Computed values

Formula; Symmetry; Functional; Result
SrMg30NiO32; P4/mmm; r²SCAN+U; "mean Bader charge (Sr) 1.46 e; mean Bader charge (Mg) 1.74 e; mean Bader charge (Ni) 1.25 e; mean Bader charge (O) -1.72 e"
CuAu-ordered GaAlAs2; P-4m2; DFT (r2SCAN); "mean Bader charge (Ga) 0.78 e; mean Bader charge (Al) 2.08 e; mean Bader charge (As) -1.43 e"
Hf1 Se6 U2; C2/m; r²SCAN+rVV10; "mean Bader charge (U) 1.96 e; mean Bader charge (Hf) 2.09 e; mean Bader charge (Se) -1.00 e"
In4 Ir1 Y1; Pmma; DFT (r2SCAN); "mean Bader charge (Y) 1.61 e; mean Bader charge (Ir) -1.50 e; mean Bader charge (In) -0.03 e"
Ba3GeO5; I4/mcm; DFT (r2SCAN); "mean Bader charge (Ba) 1.56 e; mean Bader charge (Ge) 2.34 e; mean Bader charge (O) -1.41 e"
Ni2 Rh1 Se6; C2/m; r²SCAN+rVV10; "mean Bader charge (Ni) 0.48 e; mean Bader charge (Rh) 0.31 e; mean Bader charge (Se) -0.21 e"
CuCoGaF6; P-31c; r²SCAN+U; "mean Bader charge (Cu) 0.88 e; mean Bader charge (Co) 1.54 e; mean Bader charge (Ga) 2.18 e; mean Bader charge (F) -0.77 e"
MgMn2Pt9; P4/mmm; DFT (r2SCAN); "mean Bader charge (Mg) 1.66 e; mean Bader charge (Mn) 1.13 e; mean Bader charge (Pt) -0.44 e"
La2 O1 Sc2 Si2; I4/mmm; DFT (r2SCAN); "mean Bader charge (La) 1.28 e; mean Bader charge (Sc) 1.58 e; mean Bader charge (Si) -2.12 e; mean Bader charge (O) -1.48 e"
Ge1 Hg1 S4 Sr1; Ama2; r²SCAN+rVV10; "mean Bader charge (Sr) 1.58 e; mean Bader charge (Hg) 0.61 e; mean Bader charge (Ge) 1.44 e; mean Bader charge (S) -0.91 e"
Hf1 Ni3; P63/mmc; DFT (r2SCAN); "mean Bader charge (Hf) 1.64 e; mean Bader charge (Ni) -0.55 e"
Ba1 Co2 Ge1 P1; I4mm; DFT (r2SCAN); "mean Bader charge (Ba) 1.26 e; mean Bader charge (Co) -0.01 e; mean Bader charge (Ge) -0.45 e; mean Bader charge (P) -0.79 e"
Hf2Zr3Co2; C2/m; DFT (r2SCAN); "mean Bader charge (Hf) 0.64 e; mean Bader charge (Zr) 0.88 e; mean Bader charge (Co) -1.96 e"
Cu6 Ni1 Rh1; P4/mmm; DFT (r2SCAN); "mean Bader charge (Ni) -0.07 e; mean Bader charge (Rh) -0.39 e; mean Bader charge (Cu) 0.08 e"
Fe1 Rb4 Se4; P42/nmc; r²SCAN+rVV10; "mean Bader charge (Rb) 0.79 e; mean Bader charge (Fe) 0.97 e; mean Bader charge (Se) -1.04 e"
N8 Zr7; P-1; DFT (r2SCAN); "mean Bader charge (Zr) 2.13 e; mean Bader charge (N) -1.86 e"
Sr2Mg12In7; P-3; DFT (r2SCAN); "mean Bader charge (Sr) 1.36 e; mean Bader charge (Mg) 1.36 e; mean Bader charge (In) -2.71 e"
Al1 As2 Ni8; Immm; DFT (r2SCAN); "mean Bader charge (Ni) -0.20 e; mean Bader charge (Al) 2.03 e; mean Bader charge (As) -0.21 e"
Ba2Au3Zn; Fmmm; DFT (r2SCAN); "mean Bader charge (Ba) 1.32 e; mean Bader charge (Au) -0.89 e; mean Bader charge (Zn) 0.03 e"
manganese(II) tungstate; C2/c; r²SCAN+U+rVV10; "mean Bader charge (Mn) 1.63 e; mean Bader charge (W) 3.12 e; mean Bader charge (O) -1.19 e"
Bi2NpO6; Pnnm; r²SCAN+U; "mean Bader charge (Bi) 1.97 e; mean Bader charge (Np) 2.83 e; mean Bader charge (O) -1.13 e"
Co1 Ga1 Hf4; P4/mcc; DFT (r2SCAN); "mean Bader charge (Hf) 0.87 e; mean Bader charge (Co) -1.99 e; mean Bader charge (Ga) -1.48 e"
monoclinic gadolinium tungstate; -; DFT (r2SCAN); "mean Bader charge (Gd) 2.29 e; mean Bader charge (W) 3.03 e; mean Bader charge (O) -1.14 e"
Al2 La4 S1; C2/m; DFT (r2SCAN); "mean Bader charge (La) 1.12 e; mean Bader charge (Al) -1.46 e; mean Bader charge (S) -1.55 e"
La2 S3 Y2; C2/m; r²SCAN+rVV10; "mean Bader charge (La) 1.37 e; mean Bader charge (Y) 1.18 e; mean Bader charge (S) -1.70 e"
Ba6 N1 Pt1 Sb2; P21/c; r²SCAN+rVV10; "mean Bader charge (Ba) 1.21 e; mean Bader charge (Pt) -1.65 e; mean Bader charge (Sb) -1.89 e; mean Bader charge (N) -1.84 e"
Ga9 Ho3 Pt2; Immm; DFT (r2SCAN); "mean Bader charge (Ho) 1.56 e; mean Bader charge (Pt) -1.45 e; mean Bader charge (Ga) -0.20 e"
Ca6Sn2Ge; P-62m; DFT (r2SCAN); "mean Bader charge (Ca) 1.32 e; mean Bader charge (Sn) -2.60 e; mean Bader charge (Ge) -2.69 e"
Sc3 Si8 Zr1; Pmm2; DFT (r2SCAN); "mean Bader charge (Sc) 1.48 e; mean Bader charge (Zr) 1.45 e; mean Bader charge (Si) -0.73 e"
Ge1 Pt2 Sr1; Pnma; DFT (r2SCAN); "mean Bader charge (Sr) 1.40 e; mean Bader charge (Pt) -0.84 e; mean Bader charge (Ge) 0.28 e"
Cs6 Hg1 S4; P63mc; r²SCAN+rVV10; "mean Bader charge (Cs) 0.76 e; mean Bader charge (Hg) 0.43 e; mean Bader charge (S) -1.24 e"
Ag2 F5; P-1; DFT (r2SCAN); "mean Bader charge (Ag) 1.44 e; mean Bader charge (F) -0.58 e"